formula	symmetry	theory	maximum atom-resolved spin moment [Bohr magnetons]	maximum on-site orbital magnetic moment (absolute value) [Bohr magnetons]
Hf2 S3 Se3 V1	P3m1	PBEsol+SOC	1.279	0.023